{"formula": "Ca2PtN2", "sg": "I4/mmm", "xc": "r2SCAN+rVV10", "volume of the unit cell (10 atoms) [Å³]": 158.7}
{"formula": "LiMgHgSb", "sg": "F-43m", "xc": "DFT-PBEsol", "cell volume (Z = 4) [Å³]": 339.7}
{"formula": "Tl2SrO2", "sg": "R-3m", "xc": "DFT-r2SCAN", "unit cell volume (hexagonal axes) [Å³]": 319.1, "number of atoms in the cell": 15}
{"formula": "CdZn3Ge2O8", "sg": "R-3m", "xc": "DFT-r2SCAN", "volume of the conventional unit cell (hexagonal axes) [Å³]": 457.3, "number of formula units Z": 3}
{"formula": "BaSbBr", "sg": "Fdd2", "xc": "AM05", "unit-cell volume (24 atoms) [Å³]": 922.4}
{"formula": "stannic oxide", "sg": "P4_2/nmc", "xc": "MACE-MPA-0 (machine-learned potential)", "volume of the conventional unit cell [Å³]": 70.60, "number of formula units Z": 2}
{"formula": "WGeSi", "sg": "P4/nmm", "xc": "DFT-r2SCAN", "cell volume (Z = 2) [Å³]": 90.00, "volume per atom [Å³]": 15.00}
{"formula": "cubic perovskite SnTiO3", "xc": "r2SCAN+rVV10", "cell volume V (5 atoms) [Å³]": 59.57, "volume per atom [Å³]": 11.91}
{"formula": "KBaLaWO6", "sg": "F-43m", "xc": "DFT-HSE06", "cell volume V [Å³]": 631.0, "number of atoms in the cell": 40}
{"formula": "PtAuBi4", "sg": "P2_1/c", "xc": "r2SCAN+rVV10", "unit cell volume [Å³]": 319.8, "number of atoms in the cell": 12, "volume per atom [Å³]": 26.65}
{"formula": "CsLiIn4Bi2", "sg": "P3m1", "xc": "DFT-r2SCAN", "conventional cell volume (8 atoms) [Å³]": 272.5}
{"formula": "Ca2Ag2Ga", "sg": "Immm", "xc": "DFT-r2SCAN", "cell volume (Z = 2) [Å³]": 235.7}